{"formula": "C16H10Br2F4N2", "sg": "No. 2", "xc": "r2SCAN+rVV10", "ΔE(VB1–VB2) [eV]": 0.03}
{"formula": "cubic AlP(110) on top of tetragonal BaWO4(001)", "xc": "r2SCAN+rVV10 with HSE06 band edges", "VBM of AlP relative to BaWO4 [eV]": 3.70, "CBM of AlP relative to BaWO4 [eV]": -0.25}
{"formula": "C2H8Mn2N2Se2", "sg": "Pbca", "xc": "r2SCAN+rVV10", "average Bader charge of N [e]": -1.19, "average Bader charge of H [e]": 0.21, "average Bader charge of Mn [e]": 1.16, "average Bader charge of C [e]": 0.34, "average Bader charge of Se [e]": -1.16}
{"formula": "Cu3Os3Ti16Te2", "sg": "No. 12", "xc": "HSE06+D3", "total magnetic moment per atom [Bohr magnetons per atom]": 0.00}